DFT results

| Formula | Space group | Case | Method | Net spin moment (charge -1) [μB] |
|---|---|---|---|---|
| 2H-tungsten disulfide | P6_3/mmc | O–Nb complex (O_S–Nb_W) | HSE | 0 |